With OFR2, we obtain for triclinic Zn2Cd2SeS3 (P1) a volume of the conventional unit cell of 175.3 Å³, a number of atoms in the cell of 8 and a volume per atom of 21.91 Å³.

Calculations on orthorhombic AgPd2Au (Cmmm) with DFT (LDA) yield a cell volume of 122.8 Å³, a number of formula units Z of 2 and a volume per atom of 15.36 Å³.

With SevenNet-l3i5 (machine-learned potential), we obtain for Ca2V2O7 (P-1) a unit-cell volume (22 atoms) of 304.3 Å³.

With DFT-PBE, we obtain for orthorhombic GaAlNSb (Pmm2) a unit cell volume (4 atoms) of 76.51 Å³.

Calculations on tetragonal Bi2NiFeO6 (P4mm) with r2SCAN+U yield a volume of the conventional unit cell (Z = 1) of 122.4 Å³ and a volume per atom of 12.24 Å³.

Calculations on tetragonal Zr2RuIn (P4/mmm) with PET-OMat-S (machine-learned potential) yield a volume of the unit cell of 80.65 Å³ and a number of atoms in the cell of 4.

With BEEF-vdW, we obtain for orthorhombic Sc4As3S (Cmmm) a cell volume V of 321.9 Å³ and a number of formula units Z of 2.

With SCAN, we obtain for RbNaMgCdBi2 (Pmm2) a unit cell volume of 201.8 Å³, a number of atoms in the cell of 6 and a volume per atom of 33.64 Å³.

Calculations on trigonal Al3P2As (P3m1) with MACE-MPA-0 (machine-learned potential) yield a unit-cell volume of 129.0 Å³ and a number of atoms in the cell of 6.

Calculations on Ir2NiSi6 (I4/mmm) with DFT-PBEsol yield a cell volume V (18 atoms) of 260.7 Å³.

With DFT-PBEsol, we obtain for TiGeO4 (F-43m) a volume of the conventional unit cell (Z = 4) of 543.3 Å³.

Calculations on rhombohedral CsNa2FeF6 (R-3) with r2SCAN+U yield a cell volume V (hexagonal axes, 30 atoms) of 492.6 Å³.

With DFT-PBE, we obtain for orthorhombic KAuO2 (Cmcm) a unit cell volume (Z = 4) of 329.8 Å³ and a volume per atom of 20.61 Å³.

With r2SCAN+U, we obtain for rhombohedral CaNiCo3O8 (R-3m) a unit cell volume (hexagonal axes, Z = 3) of 466.8 Å³.

With DFT-r2SCAN, we obtain for tetragonal Gd3O4 (I4/mmm) a cell volume (14 atoms) of 218.4 Å³ and a volume per atom of 15.60 Å³.

With RPBE, we obtain for CdZnSSe (P3m1) a conventional cell volume of 105.7 Å³ and a number of formula units Z of 1.

With optB88-vdW, we obtain for B2 PtAl (Pm-3m) a conventional cell volume of 29.60 Å³ and a number of formula units Z of 1.

Calculations on trigonal TaSbI (P3m1) with PBE+D3(BJ) yield a unit cell volume of 77.15 Å³ and a number of atoms in the cell of 3.

With HSE06+D3, we obtain for SnPt3S2Se6 (Pm) a unit cell volume (Z = 1) of 267.9 Å³.

Calculations on Co2Ge (Fm-3m) with DFT-r2SCAN (remark: doubtful) yield a volume of the unit cell of 155.8 Å³ and a number of formula units Z of 4.

Calculations on rhombohedral InGaZnO4 (R3m) with DFT-PBEsol yield a cell volume (hexagonal axes, 21 atoms) of 245.9 Å³.

With PET-OMat-S (machine-learned potential), we obtain for La2AgAu3Si4 (C222) a unit-cell volume (Z = 2) of 395.4 Å³ and a volume per atom of 19.77 Å³.

With HSE06+D3, we obtain for AgHg2BSe4 (I-4) a unit cell volume of 368.5 Å³ and a number of atoms in the cell of 16.

Calculations on monoclinic CoNi3Ge2Si2 (Pm) with PET-OMat-S (machine-learned potential) yield a conventional cell volume of 102.1 Å³ and a number of formula units Z of 1.